DFT results

[r2SCAN+rVV10] YAs2O4Cl (Amm2): volume of the unit cell (Z = 2) = 249.3 Å³
[PET-OMat-S (machine-learned potential)] CaS3Sn (#160): volume of the unit cell (hexagonal axes) = 346.6 Å³, number of formula units Z = 3
[PBE] NaHSeO4 (P21/c): volume of the unit cell = 390.6 Å³, number of atoms in the cell = 28
[PBEsol] LaMg5Y2 (#69): volume of the unit cell = 839.7 Å³, number of atoms in the cell = 32
[PBEsol] CaCuP (#194): volume of the unit cell (6 atoms) = 107.4 Å³
[r²SCAN] AsCuGa2Se2 (#119): volume of the unit cell (12 atoms) = 265.8 Å³
[LDA] O4SiTi (#65): volume of the unit cell (12 atoms) = 106.6 Å³
[r²SCAN] CuNi6O8 (#225): volume of the unit cell = 562.2 Å³, number of atoms in the cell = 60
[PBEsol] Na2MgSn (P63/mmc): volume of the unit cell = 217.3 Å³, number of formula units Z = 2, volume per atom = 27.16 Å³
[optB86b-vdW] In3NaSb2Te2 (#115): volume of the unit cell = 297.1 Å³, number of formula units Z = 1
[GAM] MgCa3O4 (P-43m): volume of the unit cell = 133.1 Å³, number of formula units Z = 1
[SevenNet-0 (machine-learned potential)] Ag2LiPt9 (#164): volume of the unit cell (12 atoms) = 188.0 Å³
[r²SCAN] BCsS4U (#11): volume of the unit cell (Z = 2) = 345.0 Å³
[r2SCAN+rVV10] Bi2BrISe2 (#156): volume of the unit cell = 198.8 Å³, number of formula units Z = 1
[PBEsol] CSi2Sn (#157): volume of the unit cell = 206.4 Å³, number of atoms in the cell = 12
[r2SCAN+U] MgO6Pt3 (#65): volume of the unit cell (20 atoms) = 224.0 Å³
[vdW-DF3-opt2] Cr2HgS4 (#227): volume of the unit cell = 1077 Å³, number of atoms in the cell = 56
[r2SCAN+rVV10] rutile-type ZrO2 (P42/mnm): volume of the unit cell (6 atoms) = 76.71 Å³
[CHGNet 0.3.0 (machine-learned potential)] IrPt3Si4 (Pm): volume of the unit cell = 122.2 Å³, number of formula units Z = 1
[r2SCAN+rVV10] CsAg2Zn2AsTe2 (P-4m2): volume of the unit cell (Z = 1) = 212.8 Å³, volume per atom = 26.60 Å³
[r²SCAN] AuMoV14 (#123): volume of the unit cell = 218.6 Å³, number of atoms in the cell = 16, volume per atom = 13.66 Å³
[HSE06] Hg2MgSe3 (#8): volume of the unit cell = 340.5 Å³, number of formula units Z = 2
[r²SCAN] La5Pt6 (#65): volume of the unit cell = 544.9 Å³, number of formula units Z = 2
[PET-MAD-S 1.6+D3(BJ) (machine-learned potential)] F8SnSr2 (#12): volume of the unit cell = 344.7 Å³, number of atoms in the cell = 22, volume per atom = 15.67 Å³
[r2SCAN+rVV10] Cu3PaTe4 (P-43m): volume of the unit cell (Z = 1) = 224.7 Å³, volume per atom = 28.09 Å³
[LDA] Al2As2In3P3 (#44): volume of the unit cell = 476.0 Å³, number of formula units Z = 2, volume per atom = 23.80 Å³
[r²SCAN] BBrMg2N2 (#15): volume of the unit cell (24 atoms) = 370.6 Å³, volume per atom = 15.44 Å³
[GFN1-xTB (tight binding)] CdCu2I4 (#42): volume of the unit cell (28 atoms) = 934.8 Å³
[PET-MAD-S 1.6 (machine-learned potential)] CaMg2S3 (#164): volume of the unit cell = 116.2 Å³, number of formula units Z = 1
[r2SCAN+rVV10] Cl6K2Ni (#225): volume of the unit cell = 845.6 Å³, number of atoms in the cell = 36
[r²SCAN] MnPdAs (P21/m): volume of the unit cell = 94.02 Å³, number of atoms in the cell = 6
[r²SCAN] Fe5Ti (#65): volume of the unit cell (12 atoms) = 145.9 Å³